Computed values

* K5BiO5 in C2/m: AM05 computed energy gap 0.79 eV
* LaVO2(IO3)4·H2O in P21: HSE06 computed energy gap 4.30 eV
* Al4BiSb3 in No. 121: HSE06 computed energy gap 1.54 eV
* Sn2WMoS8 in No. 156: HSE06+D3(BJ) (remark: doubtful: the step to a band edge, which was taken from another method's bands, may not hold here) computed energy gap 0.26 eV